Computed values

| formula | space group | method | calculated derivative of the smallest direct gap with respect to ln V [eV] | volume scaling exponent of the magnetic moment | bulk modulus [GPa] |
|---|---|---|---|---|---|
| Gd2SiO4Te | Pbcm | r2SCAN | -4.38 | 0.02 | 118 |